We ran r2SCAN+rVV10 on KNi$_{2}$NbO$_{6}$ (potassium nickel niobium oxide) (space group P312, trigonal) and found that its total spin moment is 0.00 μB/formula unit.
When S$_{2}$Se$_{4}$V$_{3}$ (space group P$\bar{3}$m1, trigonal) is calculated with rVV10 (remark: another spin order may be lower), the total spin moment is 2.40 μB/formula unit.